Task: estimate the r²SCAN result for MgRhCuAu (space group F-43m).
Answer: volume-normalised absorption cross-section of a small spherical particle in water over 400–700 nm 19 μm²/μm³ and volume-normalised absorption cross-section of a small spherical particle in water over 700–1350 nm 5.2 μm²/μm³

Task: estimate the r²SCAN result for CaCo2PtSi2 (space group Imma).
Answer: volume-normalised absorption cross-section of a small spherical particle in water over 400–700 nm 17 μm²/μm³ and volume-normalised absorption cross-section of a small spherical particle in water over 700–1350 nm 5.6 μm²/μm³